Simulation summary

With PBEsol, we obtain for Co$_{2}$Au$_{10}$In$_{3}$Sn in Cm a mean nearest-neighbour (NN) distance of indium for a coordination number of 12 of 2.900 angstrom and a mean nearest-neighbour (NN) distance of tin for a coordination number of 12 of 2.909 angstrom.